Calculations on Cs6PbF8 (R-3) with PBE0 (remark: without LO-TO splitting) yield a highest-frequency Γ mode without LO–TO splitting of 301 cm^-1.